With r²SCAN+rVV10 with HSE06 band edges, we obtain for N replacing Te (N(Te)) in tetragonal Rb5LiO2Te (space group P4/mmm) (in the growth regime where the defect forms most readily) (remark: further charges may be stable) a defect formation energy E^f for a mid-gap Fermi level of 3.03 eV.
Calculations on orthorhombic BaMnSnS4 (space group Fdd2) with r²SCAN+rVV10 yield a convex hull distance ΔE_hull of 7 meV atom⁻¹, a crystal binding energy relative to isolated atoms of 4.35 eV per atom, a density ρ of 3.85 g/cm3 and an E_form (SOC) of -1.286 eV per atom. As measured, it has a density of 3.74 g/cm³ (orthorhombic, directly measured density).